Calculated properties

HSEsol predicts that Hf<sub>4</sub>N<sub>4</sub>PoTe (space group P2/c, no. 13) has a calculated VBM–CBM gap of 1.41 eV.
r2SCAN meta-GGA predicts that Pt<sub>2</sub>RhY<sub>5</sub> (space group Pbam, no. 55) has a calculated VBM–CBM gap of 0.00 eV.
r2SCAN meta-GGA predicts that thorium sesquiselenide (Th<sub>2</sub>Se<sub>3</sub>) (space group P-4m2, no. 115) has a calculated VBM–CBM gap of 0.00 eV.
HSE06 hybrid DFT gives O<sub>2</sub>Sc<sub>2</sub>Se (space group P6<sub>3</sub>/mmc, no. 194) a calculated VBM–CBM gap of 2.18 eV.
B3LYP gives karrooite (magnesium dititanate) (space group Cmcm, no. 63) (geometry: r2SCAN) a calculated VBM–CBM gap of 4.73 eV. Experiment gives MgTi2O5 (Cmcm) a band gap of 3.6 eV (298 K).
HSE06 hybrid DFT gives copper(I) dicyanamide (CuC<sub>2</sub>N<sub>3</sub>) (space group Pnma, no. 62) (+2% equibiaxial strain in (001)) (remark: doubtful: it relaxed to a cell whose proportions differ from the given one's by over 8%) a calculated VBM–CBM gap of 4.70 eV.
r2SCAN meta-GGA gives CoGa<sub>4</sub>Sc<sub>5</sub> (space group P4/mmm, no. 123) a calculated VBM–CBM gap of 0.00 eV.
HSE06 hybrid DFT gives BiRuS (space group P2<sub>1</sub>3, no. 198) a calculated VBM–CBM gap of 0.00 eV.
rVV10 gives Cl<sub>12</sub>NiTa<sub>2</sub> (space group P-1, no. 2) a calculated VBM–CBM gap of 1.24 eV.
HISS predicts that Al<sub>2</sub>CuRu<sub>3</sub> (space group P-3m1, no. 164) has a calculated VBM–CBM gap of 0.00 eV.
DFT-LDA gives Fe2Co2PtNi (space group P4/mmm) a calculated VBM–CBM gap of 0.00 eV.
r2SCAN+rVV10 predicts that ClNiSe (space group Pmmn, no. 59) has a calculated VBM–CBM gap of 0.00 eV.
GW (G0W0@r2SCAN) predicts that nickel molybdate (NiMoO<sub>4</sub>) (space group Cmcm, no. 63) has a calculated VBM–CBM gap of 4.11 eV. Measurements on NiMoO4 (C2/m) find a band gap of 2.0 eV.
HSE06 hybrid DFT gives Na3GaF6 (space group R-3) a calculated VBM–CBM gap of 8.55 eV.
DFT (PBEsol) gives CsLiZrF6 (space group P312) (-3% biaxial strain in the (0001) plane) a calculated VBM–CBM gap of 7.05 eV.
HISS predicts that AlIn<sub>4</sub>Sb<sub>5</sub> (100) (space group I-4m2, no. 119) (9.1 Å thin film) has a calculated VBM–CBM gap of 1.48 eV.
HSE06+D3 gives K2SeS4 (space group C2/m) a calculated VBM–CBM gap of 1.65 eV.
DFT-LDA gives ZrMoGeS6 (space group P3m1) a calculated VBM–CBM gap of 0.00 eV.
r2SCAN meta-GGA predicts that CoIrKSe<sub>3</sub> (space group P2<sub>1</sub>/m, no. 11) has a calculated VBM–CBM gap of 0.73 eV.
HSE06 hybrid DFT gives GaPPd<sub>4</sub>Zn (space group P4/mmm, no. 123) a calculated VBM–CBM gap of 0.00 eV.
r2SCAN-L predicts that ThSi2-type yttrium disilicide (+1.5% (001) biaxial strain, out-of-plane dimension fixed) has a calculated VBM–CBM gap of 0.00 eV. In experiments on unstrained YSi2 (phase not stated), the band gap is 0 eV (metallic, no gap).
GW (G0W0@r2SCAN) predicts that zirconium disulfide (ZrS<sub>2</sub>) (space group R-3m, no. 166) has a calculated VBM–CBM gap of 1.88 eV. When ZrS2 (P-3m1) is measured, the band gap is 1.82 eV.
HSE06 hybrid DFT gives barium hexafluorozirconate (BaZrF<sub>6</sub>) (space group P2<sub>1</sub>/c, no. 14) a calculated VBM–CBM gap of 8.75 eV.
r2SCAN meta-GGA predicts that Sc4As3Se (space group P-3m1) has a calculated VBM–CBM gap of 0.00 eV.